1. CsBi(CO3)2 [P21]: HSE06 with spin-orbit coupling E_g (HSE06+SOC) 4.64 eV, HSE06 spin-splitting energy ΔE at the VBM 5 meV, linear-in-k spin-splitting parameter of the valence band edge from HSE06 0.03 eV Å, relative weight of the Rashba component in the HSE06 valence-band-edge spin texture 0.00 %, CB-edge spin splitting Δ_c from HSE06 543 meV, linear spin-splitting coefficient at the conduction band minimum (HSE06) 1.78 eV Å